First-principles data

r²SCAN+rVV10 run on Ag2 Br9 Cs3 Np1 [P-3m1] finished: ΔE_f = -1.53 eV per atom
r²SCAN+rVV10 run on Ag3 Br7 Zr1 [Cm] finished: ΔE_f = -0.91 eV per atom
DFT (LDA) run on As1 Ga2 In3 P4 [Imm2] (remark: doubtful: it includes the strain energy of another functional's geometry) finished: ΔE_f = -0.25 eV per atom
DFT-r2SCAN run on Co6 Te1 Y12 [Im-3] finished: ΔE_f = -0.21 eV per atom
DFT-r2SCAN run on Sc2Rh2Zn [Immm] finished: ΔE_f = -0.82 eV per atom
DFT-r2SCAN run on C2 Co1 Sm1 [Cc] finished: ΔE_f = -0.36 eV per atom
DFT-HSE06 run on Ta5WCo6 [Immm] (remark: doubtful: a missing or small moment may come from starting with too little spin, or none) finished: ΔE_f = 0.20 eV per atom
DFT-r2SCAN run on Ba2 O28 P6 Zn1 [C2/c] finished: ΔE_f = -1.79 eV per atom
DFT-HSE06 run on Co2 Ge1 Si2 [P-3m1] finished: ΔE_f = -0.09 eV per atom
DFT-r2SCAN run on Cr1 W7 [Im-3m] finished: ΔE_f = 0.08 eV per atom
DFT-PBEsol run on Al1 As3 In3 Sb1 [R3m] finished: ΔE_f = -0.19 eV per atom
r²SCAN+U run on O11 Si4 V2 [P1] finished: ΔE_f = -2.93 eV per atom
DFT-r2SCAN run on H6 Sr2 Tc1 [Fm-3m] finished: ΔE_f = -0.51 eV per atom
PET-OMAD-S (machine-learned potential) run on HgZn4S5 [I-4] finished: ΔE_f = -0.69 eV per atom
OFR2 run on FeB-type titanium monosilicide [Pnma] finished: ΔE_f = -0.76 eV per atom [experiment: formation enthalpy = -39.2 kcal/mol (298 K)]
OFR2 run on Ni7SnAl4 [P-3m1] (remark: doubtful: it includes the strain energy of another functional's geometry) finished: ΔE_f = -0.40 eV per atom